Simulation summary

Q: What does DFT-r2SCAN give for MgAg2GeTe4 in C2?
A: The energy difference ΔE with respect to the I4̄2m ordered configuration is -10.92 meV atom⁻¹.

Q: What does DFT-HSE06 give for F6 N1 S2 Sb1 in No. 12?
A: The calculated direct gap Eg^dir is 3.45 eV, the bandgap calculated with spin–orbit coupling (SOC) is 3.42 eV and the calculated direct band gap with SOC is 3.44 eV.